| Compound | Space group | Functional | Result |
|---|---|---|---|
| TlCeBr$_{6}$ | R$\bar{3}$, no. 148 | r²SCAN+rVV10 | energy above the convex hull 88 meV per atom; cohesion energy 3.24 eV atom⁻¹; DOS at the Fermi level 0.31 per eV per atom; unrenormalized Sommerfeld coefficient γ$_{0}$ 5.84 mJ/(mol K²); volumetric mass density 5.14 g cm⁻³; formation energy per atom including spin-orbit coupling -1.281 eV atom⁻¹ |
| MgIn$_{2}$Ge | P4/mmm, no. 123 | r²SCAN | energy above the convex hull 179 meV per atom; cohesion energy 2.55 eV atom⁻¹; DOS at the Fermi level 0.42 per eV per atom; unrenormalized Sommerfeld coefficient γ$_{0}$ 4.00 mJ/(mol K²); volumetric mass density 6.08 g cm⁻³ |
| PdPtCuGa | Pmmm | r²SCAN | energy above the convex hull 18 meV per atom; cohesion energy 4.63 eV atom⁻¹; DOS at the Fermi level 0.17 per eV per atom; unrenormalized Sommerfeld coefficient γ$_{0}$ 1.56 mJ/(mol K²); volumetric mass density 13.04 g cm⁻³; formation energy per atom including spin-orbit coupling -0.487 eV atom⁻¹ |
| Mg$_{6}$RhGa$_{2}$ | P$\bar{6}$2m, no. 189 | r²SCAN | energy above the convex hull 34 meV per atom; cohesion energy 2.64 eV atom⁻¹; DOS at the Fermi level 0.26 per eV per atom; unrenormalized Sommerfeld coefficient γ$_{0}$ 5.49 mJ/(mol K²); volumetric mass density 3.82 g cm⁻³ |
| CaLaPd$_{2}$ | Fm$\bar{3}$m, no. 225 | r²SCAN | energy above the convex hull 47 meV per atom; cohesion energy 4.29 eV atom⁻¹; DOS at the Fermi level 0.56 per eV per atom; unrenormalized Sommerfeld coefficient γ$_{0}$ 5.28 mJ/(mol K²); volumetric mass density 7.00 g cm⁻³ |
| Ti6Ni16Ge7 | Fm-3m | r²SCAN | energy above the convex hull 30 meV per atom; cohesion energy 4.97 eV atom⁻¹; DOS at the Fermi level 0.59 per eV per atom; unrenormalized Sommerfeld coefficient γ$_{0}$ 40.3 mJ/(mol K²); volumetric mass density 8.01 g cm⁻³ |
| La$_{2}$CuAu$_{3}$Ge$_{4}$ | P$\bar{4}$m2, no. 115 | r²SCAN | energy above the convex hull 17 meV per atom; cohesion energy 4.37 eV atom⁻¹; DOS at the Fermi level 0.33 per eV per atom; unrenormalized Sommerfeld coefficient γ$_{0}$ 7.8 mJ/(mol K²); volumetric mass density 9.93 g cm⁻³; formation energy per atom including spin-orbit coupling -0.636 eV atom⁻¹ |
| ScRuPdGa | F$\bar{4}$3m, no. 216 | r²SCAN | energy above the convex hull 0.0 meV per atom; cohesion energy 5.05 eV atom⁻¹; DOS at the Fermi level 0.20 per eV per atom; unrenormalized Sommerfeld coefficient γ$_{0}$ 1.92 mJ/(mol K²); volumetric mass density 8.85 g cm⁻³ |
| InSn2Sb3 | I4/mmm | r²SCAN+rVV10 | energy above the convex hull 52 meV per atom; cohesion energy 3.02 eV atom⁻¹; DOS at the Fermi level 0.50 per eV per atom; unrenormalized Sommerfeld coefficient γ$_{0}$ 7.02 mJ/(mol K²); volumetric mass density 7.04 g cm⁻³; formation energy per atom including spin-orbit coupling -0.023 eV atom⁻¹ |
| Ca$_{2}$ScIrO$_{6}$ | C2/m, no. 12 | r²SCAN | energy above the convex hull 21 meV per atom; cohesion energy 5.85 eV atom⁻¹; DOS at the Fermi level 0.28 per eV per atom; unrenormalized Sommerfeld coefficient γ$_{0}$ 6.5 mJ/(mol K²); volumetric mass density 5.73 g cm⁻³; formation energy per atom including spin-orbit coupling -2.632 eV atom⁻¹ |
| Y$_{4}$Ir$_{2}$In$_{5}$ | P2/m, no. 10 | r²SCAN | energy above the convex hull 60 meV per atom; cohesion energy 4.58 eV atom⁻¹; DOS at the Fermi level 0.60 per eV per atom; unrenormalized Sommerfeld coefficient γ$_{0}$ 15.6 mJ/(mol K²); volumetric mass density 8.16 g cm⁻³; formation energy per atom including spin-orbit coupling -0.689 eV atom⁻¹ |
| Ti$_{2}$Ta$_{3}$B$_{6}$ | Cmmm, no. 65 | r²SCAN | energy above the convex hull 26 meV per atom; cohesion energy 7.34 eV atom⁻¹; DOS at the Fermi level 0.18 per eV per atom; unrenormalized Sommerfeld coefficient γ$_{0}$ 4.6 mJ/(mol K²); volumetric mass density 10.27 g cm⁻³; formation energy per atom including spin-orbit coupling -0.937 eV atom⁻¹ |
| η-Ti$_{3}$N$_{2}$ | - | r²SCAN | energy above the convex hull 10 meV per atom; cohesion energy 6.39 eV atom⁻¹; DOS at the Fermi level 0.35 per eV per atom; unrenormalized Sommerfeld coefficient γ$_{0}$ 4.05 mJ/(mol K²); volumetric mass density 5.11 g cm⁻³ |
| Ir$_{2}$MoSi | P4/mmm, no. 123 | r²SCAN | energy above the convex hull 75 meV per atom; cohesion energy 6.60 eV atom⁻¹; DOS at the Fermi level 0.24 per eV per atom; unrenormalized Sommerfeld coefficient γ$_{0}$ 2.24 mJ/(mol K²); volumetric mass density 15.24 g cm⁻³; formation energy per atom including spin-orbit coupling -0.442 eV atom⁻¹ |
| RhPdBi2 | P-3m1 | r²SCAN | energy above the convex hull 12 meV per atom; cohesion energy 3.76 eV atom⁻¹; DOS at the Fermi level 0.57 per eV per atom; unrenormalized Sommerfeld coefficient γ$_{0}$ 5.36 mJ/(mol K²); volumetric mass density 11.92 g cm⁻³; formation energy per atom including spin-orbit coupling -0.169 eV atom⁻¹ |
| Sr3Rh2PaO9 | C2/m | r²SCAN | energy above the convex hull 60 meV per atom; cohesion energy 5.72 eV atom⁻¹; DOS at the Fermi level 0.23 per eV per atom; unrenormalized Sommerfeld coefficient γ$_{0}$ 8.1 mJ/(mol K²); volumetric mass density 6.85 g cm⁻³; formation energy per atom including spin-orbit coupling -2.523 eV atom⁻¹ |
| Hf$_{2}$Fe$_{5}$SiB$_{2}$ | P4/mbm, no. 127 | r²SCAN | energy above the convex hull 181 meV per atom; cohesion energy 5.66 eV atom⁻¹; DOS at the Fermi level 0.42 per eV per atom; unrenormalized Sommerfeld coefficient γ$_{0}$ 9.9 mJ/(mol K²); volumetric mass density 10.12 g cm⁻³; formation energy per atom including spin-orbit coupling -0.350 eV atom⁻¹ |
| La$_{2}$Rh$_{3}$IrAs$_{4}$ | P$\bar{4}$m2, no. 115 | r²SCAN | energy above the convex hull 18 meV per atom; cohesion energy 5.29 eV atom⁻¹; DOS at the Fermi level 0.54 per eV per atom; unrenormalized Sommerfeld coefficient γ$_{0}$ 12.8 mJ/(mol K²); volumetric mass density 9.63 g cm⁻³; formation energy per atom including spin-orbit coupling -1.012 eV atom⁻¹ |
| PtCu$_{3}$Zn | C2/m, no. 12 | r²SCAN | energy above the convex hull 61 meV per atom; cohesion energy 3.97 eV atom⁻¹; DOS at the Fermi level 0.31 per eV per atom; unrenormalized Sommerfeld coefficient γ$_{0}$ 3.65 mJ/(mol K²); volumetric mass density 11.8 g cm⁻³; formation energy per atom including spin-orbit coupling -0.194 eV atom⁻¹ |
| Ca$_{6}$Pd$_{2}$Sn | Immm, no. 71 | r²SCAN | energy above the convex hull 44 meV per atom; cohesion energy 3.24 eV atom⁻¹; DOS at the Fermi level 0.42 per eV per atom; unrenormalized Sommerfeld coefficient γ$_{0}$ 8.82 mJ/(mol K²); volumetric mass density 3.65 g cm⁻³; formation energy per atom including spin-orbit coupling -0.571 eV atom⁻¹ |
| NbFe$_{4}$Rh | F$\bar{4}$3m, no. 216 | r²SCAN | energy above the convex hull 61 meV per atom; cohesion energy 5.18 eV atom⁻¹; DOS at the Fermi level 1.02 per eV per atom; unrenormalized Sommerfeld coefficient γ$_{0}$ 14.34 mJ/(mol K²); volumetric mass density 8.89 g cm⁻³ |
| Y$_{4}$ScIr$_{5}$ | P4/mmm, no. 123 | r²SCAN | energy above the convex hull 18 meV per atom; cohesion energy 6.51 eV atom⁻¹; DOS at the Fermi level 0.29 per eV per atom; unrenormalized Sommerfeld coefficient γ$_{0}$ 6.7 mJ/(mol K²); volumetric mass density 11.76 g cm⁻³; formation energy per atom including spin-orbit coupling -0.871 eV atom⁻¹ |
| AgGa$_{2}$Sn$_{2}$ | P4/mbm, no. 127 | r²SCAN | energy above the convex hull 192 meV per atom; cohesion energy 2.83 eV atom⁻¹; DOS at the Fermi level 0.41 per eV per atom; unrenormalized Sommerfeld coefficient γ$_{0}$ 4.80 mJ/(mol K²); volumetric mass density 7.39 g cm⁻³; formation energy per atom including spin-orbit coupling 0.191 eV atom⁻¹ |
| DyCoSn | Pnma, no. 62 | r²SCAN | energy above the convex hull 51 meV per atom; DOS at the Fermi level 0.51 per eV per atom; unrenormalized Sommerfeld coefficient γ$_{0}$ 3.63 mJ/(mol K²); volumetric mass density 9.03 g cm⁻³; total magnetic moment without the 4f contribution 0.00 μB per formula unit; formation energy per atom including spin-orbit coupling -0.508 eV atom⁻¹ |